{"compound": "cubic CaPd4In", "space_group": "F-43m, no. 216", "method": "DFT-r2SCAN", "reflectance (450 nm) [%]": 63, "reflectance (550 nm) [%]": 66, "reflectance (633 nm) [%]": 63, "reflectance (650 nm) [%]": 65}
{"compound": "Sr2Hf7O16", "space_group": "R-3", "system": "holes", "method": "HSE06 with spin–orbit coupling", "highest power factor over relaxation time (300 K) [×10¹⁰ W/(m K² s)]": 6.8, "highest power factor over relaxation time (600 K) [×10¹⁰ W/(m K² s)]": 13}
{"compound": "tetragonal BaAc2BeS5", "space_group": "I4/mcm, no. 140", "method": "DFT-r2SCAN", "shear modulus [GPa]": 38.6, "Young's modulus [GPa]": 96.3, "Poisson ratio": 0.25, "density [g/cm³]": 5.70, "hydrostatic bulk modulus [GPa]": 63.8, "universal anisotropy index": 0.07}
{"compound": "Ba3Sb4O", "space_group": "P21/c", "system": "(001) surface, ending in Ba over Ba and Sb, from the bulk band edges", "method": "r2SCAN+rVV10", "surface electron affinity [eV]": 2.10}
{"compound": "film of ZnGeO3 (0001) (R-3) on MoS2 (0001) (R3m)", "method": "r2SCAN+rVV10", "work of separation [J/m²]": 0.516, "shortest distance across [Å]": 2.62, "interface dipole [eV]": 0.523}
{"compound": "orthorhombic Mo2RuNi", "space_group": "Pmmm, no. 47", "method": "BLYP", "volume [Å³/atom]": 14.7}
{"compound": "KNaS2O7", "space_group": "P-1", "method": "r2SCAN+rVV10", "density [g/cm³]": 2.69, "energy above competing phases [meV/atom]": -5, "cohesive energy [eV/atom]": 4.39}
{"compound": "orthorhombic Ta6Mo5Zn", "space_group": "Immm, no. 71", "method": "DFT-r2SCAN", "colour CIELAB (L*)": 80, "colour CIELAB (a*)": 0.00, "colour CIELAB (b*)": 4, "colour CIELAB (C*)": 4}
{"compound": "orthorhombic RhIrPt2", "space_group": "Pmm2, no. 25", "method": "DFT-r2SCAN", "field gradient Vzz (Rh) [×10²¹ V/m²]": 0.28}
{"compound": "monoclinic VTeS2", "space_group": "P2/m, no. 10", "method": "r2SCAN+rVV10", "resistivity times mean free path along worst axis [×10⁻¹⁶ Ω m²]": 194, "spin polarisation of current [%]": -20}
{"compound": "film of LiAlSi (100) (F-43m) on Ga2O3 (100) (C2/m)", "method": "r2SCAN+rVV10", "work of separation [J/m²]": 1.00, "shortest distance across [Å]": 1.82, "interface dipole [eV]": -0.181}
{"compound": "orthorhombic barium cerium oxide", "space_group": "Pnma, no. 62", "method": "r2SCAN with spin–orbit coupling", "valence spin splitting [meV]": 0.00, "valence spin splitting coefficient α [eV Å]": 0.00, "conduction spin splitting [meV]": 0.00, "conduction spin splitting coefficient α [eV Å]": 0.00}